Calculated properties

Calculations on MgBe5S2Te4 (space group P3m1) (+1.5% uniaxial strain along [0001]) with CHGNet 0.3.0+D3(BJ) (machine-learned potential) yield a lowest zone-center optical phonon frequency (negative if imaginary) of 16.60 cm^-1.